compound & space group & case & functional & remark & result \\
\hline
In4As3P & P-43m & - & r²SCAN+rVV10 & - & mass-specific heat capacity at 300 K 0.263 kJ/(kg K) \\
Ni1 S1 Sn1 & P2$_1$3, cubic & - & r²SCAN & - & real part of the dielectric function at 633 nm 7.4; imaginary permittivity ε″ at 633 nm 20 \\
Cu2CdSnTe4 & I-42m & -0.8% uniaxial strain along [001] & MACE-MPA-0 (machine-learned potential) & - & lowest optical phonon frequency at Γ (imaginary shown as negative) 43.95 cm-1 \\
Ru1 Si1 Ta1 & Pnma, orthorhombic & - & PET-OMat-S (machine-learned potential) & - & compression modulus 227 GPa \\
Ag1 Bi1 Cl2 S1 & Cmcm, orthorhombic & free holes & r²SCAN + spin-orbit coupling & The undoped crystal's own electrons and holes change the coefficient by 10 μV/K or more up to 10¹⁹ per cm³ at 900 K, and the second set's often at heavier doping and lower temperature too. Those values hang on the gap, and on giving electrons and holes the same relaxation time. r2SCAN usually makes a gap too narrow. HSE06 gives these bands a gap of 1.55 eV & maximum PF/τ at 300 K 15 ×10¹⁰ W/(m K² s); maximum PF/τ at 600 K 32 ×10¹⁰ W/(m K² s); maximum PF/τ at 900 K 43 ×10¹⁰ W/(m K² s) \\
cubic perovskite SrNbO$_3$ & - & - & PBEsol & - & DOS within ~0.4 eV of E$_F$ 0.237 states/eV per atom \\
Lu5 O9 Y1 & P31m, trigonal & - & SevenNet-0 (machine-learned potential) & - & compression modulus 161 GPa \\
ordered Mg$_{0.5}$Cd$_{0.5}$Te & Pmc2$_1$, orthorhombic & vacant Cd site, growth conditions giving the lowest defect formation energy & r²SCAN+rVV10 with HSE06 band edges & further charges may be stable & formation energy (charge +4, Fermi level at VBM) 2.60 eV; formation energy (charge +3, Fermi level at VBM) 1.90 eV; formation energy (charge +2, Fermi level at VBM) 1.66 eV; formation energy (charge 0, Fermi level at VBM) 2.41 eV; formation energy (charge -1, Fermi level at VBM) 2.69 eV; formation energy (charge -2, Fermi level at VBM) 3.81 eV \\
α-quartz silica & - & Ga–Mg defect pair (Ga$_\text{Si}$–Mg$_\text{Si}$) & HSE06 & - & total magnetic moment in charge state 0 1 μB; total magnetic moment in charge state -1 0 μB; total magnetic moment in charge state -2 1 μB \\
C$_{17}$H$_{15}$NS & P2$_1$, monoclinic & - & r²SCAN+rVV10 & - & energy above hull (E$_{hull}$) 167 meV/atom; cohesion energy 5.12 eV atom⁻¹; calculated density 1.35 g/cm³ \\
Cr1 Cu1 Te2 & R3m, rhombohedral & - & r²SCAN & with spin-orbit coupling & energy relative to competing phases 51 meV/atom \\
Ba2 Ca1 Fe1 O6 & Fm$\bar{3}$m, cubic & - & r²SCAN+U & - & elastic tensor component C$_{11}$ 220 GPa; elastic tensor component C$_{12}$ 67.1 GPa; elastic tensor component C$_{44}$ 53.8 GPa \\
NiSb(10$\bar{1}$0) on top of SrO(100) & - & - & r²SCAN+rVV10 & - & smallest cross-interface atomic separation 3.32 Å; interface dipole 1.16 eV \\
Al1 Ge1 Sc2 Si1 & Imm2, orthorhombic & - & PET-OMat-S (machine-learned potential) & - & lowest optical phonon frequency at Γ (imaginary shown as negative) 83.72 cm-1 \\
Mo1 S2 Se4 Sn2 & P3m1, trigonal & - & r²SCAN & - & R(589 nm) 26.75 %; n at 589 nm 3.067; 589 nm extinction coefficient 0.456; n at 193 nm 2.397; 193 nm extinction coefficient 2.119 \\
C1 Ge1 Sn1 & I$\bar{4}$m2, tetragonal & - & PET-OMAD-S (machine-learned potential) & - & volume per atom 18.3 A^3/atom \\